With r²SCAN, we obtain for Zr4Ru5Al (P4/mmm) a mean atoms-in-molecules (AIM) basin volume for Zr of 12.8 Å^3, a mean atoms-in-molecules (AIM) basin volume for Ru of 21.4 Å^3 and a mean atoms-in-molecules (AIM) basin volume for Al of 7.3 Å^3.